formula  symmetry  case  functional  remark  result
Cu3FeHf4  Pmmm  -  DFT-r2SCAN  -  magnetization 0.070 T; spin polarisation P(EF) 32 %
SnSr2S4  Ama2  electron carriers  r2SCAN + SOC  -  Seebeck coefficient (1e+18 cm⁻³ doping, 300 K) -411 μV K⁻¹; Seebeck coefficient (1e+19 cm⁻³ doping, 300 K) -221 μV K⁻¹; Seebeck coefficient (1e+20 cm⁻³ doping, 300 K) -75 μV K⁻¹; Seebeck coefficient (1e+21 cm⁻³ doping, 300 K) -42 μV K⁻¹
GaHf on amorphous HfO2  -  -  DFT-r2SCAN  a learned potential made the glass  metal work function after separation from the dielectric 3.711 eV; work of separation W_sep without relaxation 2.463 J/m2
In3IrLa3Si2  P-62m  -  DFT-r2SCAN  -  intensity reflection coefficient at 450 nm 52 %; intensity reflection coefficient at 550 nm 48 %; intensity reflection coefficient at 633 nm 53 %; intensity reflection coefficient at 650 nm 53 %
SnCa2I3  P-3m1  -  r2SCAN+rVV10  -  density ρ 4.27 g/cm3; energy relative to competing phases 20 meV per atom; energy of cohesion 3.55 eV/atom
PtPr  Pnma  -  DFT-r2SCAN  -  interband imaginary permittivity ε″ at 0.5 eV 50; interband imaginary permittivity ε″ at 0.75 eV 43; interband imaginary permittivity ε″ at 1 eV 33; interband imaginary permittivity ε″ at 1.25 eV 20; interband imaginary permittivity ε″ at 1.5 eV 14; interband imaginary permittivity ε″ at 2 eV 13
Li2Ba2USe5  C2/m  -  r2SCAN+rVV10  -  5p-projected electron count per Ba site in the occupied bands 6.0; occupied Ba 5p band centre relative to the VBM -13.11 eV; 6d-projected electron count per U site in the occupied bands 2.4; 5f-projected electron count per U site in the occupied bands 2.9; occupied U 5f band centre relative to the VBM -0.91 eV; 4p-projected electron count per Se site in the occupied bands 5.0
Zn8Cu15GeS24  P3m1  wavelength: 555, thickness: 200  DFT-r2SCAN  -  lowest of the three principal plasma energies 0.79 eV; intermediate principal plasma energy normalized to the largest 1; photon-energy span of the optically clear window above the lowest-lying plasmon mode 0.55 eV; reflectivity R(λ = 555 nm) 5 %; localized surface plasmon resonance quality factor −ε1/ε2 at 555 nm 0.00; L* 32
Ga6Sr5O14  P21/c  -  DFT-r2SCAN  -  rms vibrational amplitude of strontium along a single axis at T = 298 K 0.098 Å; rms vibrational amplitude of gallium along a single axis at T = 298 K 0.076 Å; rms vibrational amplitude of oxygen along a single axis at T = 298 K 0.097 Å
RbCsSeF6  P3m1  -  OFR2  -  electron effective mass 1.73 m0
chalcopyrite beryllium silicon nitride  I-42d  beryllium-on-silicon antisite, in the growth that favours it most  r2SCAN with HSE06 band edges  -  formation energy (charge +1, Fermi level at VBM) 3.42 eV; formation energy (charge 0, Fermi level at VBM) 4.43 eV; formation energy (charge -1, Fermi level at VBM) 5.55 eV; formation energy (charge -2, Fermi level at VBM) 7.85 eV
YZr4O9  P1  -  Meep, on r2SCAN with the gap of HSE06  -  polarization extinction ratio (PER) of the wire grid at 248 nm 0.9 dB; wire-grid polarizer transmittance at 248 nm 97 %